First-principles data

Calculations on CaAg (space group Cmcm, orthorhombic) with PBEsol yield a volume of the conventional unit cell of 206.9 Å³, a number of formula units Z of 4 and a volume per atom of 25.86 Å³. Calculations on In₃GaSe₃S (space group P3m1, trigonal) with PET-OMAD-S+D3(BJ) (machine-learned potential) yield a cell volume V of 203.6 Å³ and a number of atoms in the cell of 8. Calculations on Cd₆(OH)S₅Cl (space group P2₁/m, monoclinic) with HSE06+D3 yield a volume of the conventional unit cell (28 atoms) of 619.6 Å³. Calculations on NaLi2Sb (space group Fm-3m) with PET-MAD-S 1.6 (machine-learned potential) yield a cell volume V (16 atoms) of 312.7 Å³ and a volume per atom of 19.55 Å³.